We ran PBEsol on Be4FeGe in F-43m and found that its unit-cell volume is 208.4 Å³, its number of formula units Z is 4 and its volume per atom is 8.685 Å³.